DFT results

| Formula | Symmetry | Functional | Result |
|---|---|---|---|
| GaCr5Se8 | C2/m | r²SCAN shifted to the HSE06 gap | calculated onset above band gap 0.27 eV; onset of direct absorption at 10 per μm 1.29 eV; direct absorption at 589 nm 32 per μm; efficiency of an ideal solar cell 0.5 μm thick by direct absorption 23.2 % |
| BiAuS2 | Cm | r²SCAN shifted to the HSE06 gap with spin–orbit coupling | calculated onset above band gap 0.23 eV; onset of direct absorption at 10 per μm 1.71 eV; direct absorption at 589 nm 24 per μm; efficiency of an ideal solar cell 0.5 μm thick by direct absorption 26.2 % |
| Sr2ZnSbAs | Cmc21 | r²SCAN+rVV10 shifted to the HSE06 gap | calculated onset above band gap 1.13 eV; onset of direct absorption at 10 per μm 2.15 eV; direct absorption at 589 nm 9.3 per μm; efficiency of an ideal solar cell 0.5 μm thick by direct absorption 7.5 % |
| Cs2CoNbS4 | P-1 | r²SCAN+rVV10 shifted to the HSE06 gap | calculated onset above band gap 0.07 eV; direct absorption at 589 nm 0.00 per μm; efficiency of an ideal solar cell 0.5 μm thick by direct absorption 10.4 % |
| Cs3TlCe2Te6 | C2/m | r²SCAN+rVV10 shifted to the HSE06 gap | calculated onset above band gap 0.15 eV; onset of direct absorption at 10 per μm 1.53 eV; direct absorption at 589 nm 20 per μm; efficiency of an ideal solar cell 0.5 μm thick by direct absorption 26.2 % |
| Bi2ZnS4 | C2/m | r²SCAN shifted to the HSE06 gap | calculated onset above band gap 0.24 eV; onset of direct absorption at 10 per μm 2.73 eV; direct absorption at 589 nm 0.00 per μm; efficiency of an ideal solar cell 0.5 μm thick by direct absorption 15.4 % |
| HgCdI2 | R3m | r²SCAN+rVV10 shifted to the HSE06 gap | calculated onset above band gap 0.17 eV; onset of direct absorption at 10 per μm 3.10 eV; direct absorption at 589 nm 0.00 per μm; efficiency of an ideal solar cell 0.5 μm thick by direct absorption 8.9 % |
| Ca3C3Se | P-6m2 | r²SCAN shifted to the HSE06 gap | calculated onset above band gap 0.84 eV; onset of direct absorption at 10 per μm 2.81 eV; direct absorption at 589 nm 0.00 per μm; efficiency of an ideal solar cell 0.5 μm thick by direct absorption 4.9 % |
| Rb3AlBi2 | Ibam | r²SCAN shifted to the HSE06 gap with spin–orbit coupling | calculated onset above band gap 0.03 eV; onset of direct absorption at 10 per μm 1.38 eV; direct absorption at 589 nm 23 per μm; efficiency of an ideal solar cell 0.5 μm thick by direct absorption 8.8 % |
| K2LaPuSe4 | P2/m | r²SCAN+rVV10 shifted to the HSE06 gap | calculated onset above band gap 0.31 eV; onset of direct absorption at 10 per μm 2.53 eV; direct absorption at 589 nm 0.00 per μm; efficiency of an ideal solar cell 0.5 μm thick by direct absorption 12.7 % |
| Fe(C4H4N8)(SCN)2·2H2O | P-1 | r²SCAN+rVV10 shifted to the HSE06 gap | calculated onset above band gap 0.07 eV; onset of direct absorption at 10 per μm 1.92 eV; direct absorption at 589 nm 35 per μm; efficiency of an ideal solar cell 0.5 μm thick by direct absorption 14.0 % |
| Fr2OsBrClF4 | Fmm2 | r²SCAN shifted to the HSE06 gap | calculated onset above band gap 1.25 eV; onset of direct absorption at 10 per μm 4.38 eV; direct absorption at 589 nm 0.00 per μm; efficiency of an ideal solar cell 0.5 μm thick by direct absorption 1.2 % |
| Li2PbPdCl8 | P-1 | r²SCAN+rVV10 shifted to the HSE06 gap | calculated onset above band gap 0.24 eV; onset of direct absorption at 10 per μm 2.26 eV; direct absorption at 589 nm 4.9 per μm; efficiency of an ideal solar cell 0.5 μm thick by direct absorption 24.9 % |
| CeMoO4Cl | P21/c | r²SCAN+U shifted to the HSE06 gap | calculated onset above band gap 0.08 eV; onset of direct absorption at 10 per μm 5.40 eV; direct absorption at 589 nm 0.00 per μm; efficiency of an ideal solar cell 0.5 μm thick by direct absorption 6.6 % |
| IrTe6I3 | R-3c | r²SCAN+rVV10 shifted to the HSE06 gap | calculated onset above band gap 0.00 eV; onset of direct absorption at 10 per μm 1.61 eV; direct absorption at 589 nm 33 per μm; efficiency of an ideal solar cell 0.5 μm thick by direct absorption 32.9 % |
| NaNpS2 | I41/amd | r²SCAN shifted to the HSE06 gap | calculated onset above band gap 0.15 eV; onset of direct absorption at 10 per μm 1.56 eV; direct absorption at 589 nm 17 per μm; efficiency of an ideal solar cell 0.5 μm thick by direct absorption 28.6 % |
| CaBi2O5 | Pbca | r²SCAN shifted to the HSE06 gap | calculated onset above band gap 0.59 eV; onset of direct absorption at 10 per μm 2.86 eV; direct absorption at 589 nm 0.33 per μm; efficiency of an ideal solar cell 0.5 μm thick by direct absorption 14.5 % |
| BaNiScSe3 | P-1 | r²SCAN+rVV10 shifted to the HSE06 gap | calculated onset above band gap 0.10 eV; onset of direct absorption at 10 per μm 1.54 eV; direct absorption at 589 nm 5.4 per μm; efficiency of an ideal solar cell 0.5 μm thick by direct absorption 29.9 % |
| C14H20MnN2O14 | P-1 | r²SCAN+U+rVV10 shifted to the HSE06 gap | calculated onset above band gap 1.25 eV; onset of direct absorption at 10 per μm 3.85 eV; direct absorption at 589 nm 0.00 per μm; efficiency of an ideal solar cell 0.5 μm thick by direct absorption 1.9 % |
| Cs2KPd3F12 | C2 | r²SCAN shifted to the HSE06 gap | calculated onset above band gap 0.09 eV; onset of direct absorption at 10 per μm 2.43 eV; direct absorption at 589 nm 0.00 per μm; efficiency of an ideal solar cell 0.5 μm thick by direct absorption 14.0 % |
| LiCu2PSe4 | I-42m | r²SCAN shifted to the HSE06 gap | calculated onset above band gap 0.06 eV; onset of direct absorption at 10 per μm 2.33 eV; direct absorption at 589 nm 4.5 per μm; efficiency of an ideal solar cell 0.5 μm thick by direct absorption 23.0 % |
| Na3ScPu2S6 | C2/m | r²SCAN shifted to the HSE06 gap | calculated onset above band gap 0.05 eV; onset of direct absorption at 10 per μm 3.15 eV; direct absorption at 589 nm 0.00 per μm; efficiency of an ideal solar cell 0.5 μm thick by direct absorption 11.8 % |
| Rb3AcU2Te6 | C2/m | r²SCAN+rVV10 shifted to the HSE06 gap | calculated onset above band gap 0.34 eV; direct absorption at 589 nm 3.8 per μm; efficiency of an ideal solar cell 0.5 μm thick by direct absorption 21.2 % |
| Ac2SiBr2 | P-3m1 | r²SCAN+rVV10 shifted to the HSE06 gap | calculated onset above band gap 0.03 eV; onset of direct absorption at 10 per μm 1.02 eV; direct absorption at 589 nm 20 per μm; efficiency of an ideal solar cell 0.5 μm thick by direct absorption 27.1 % |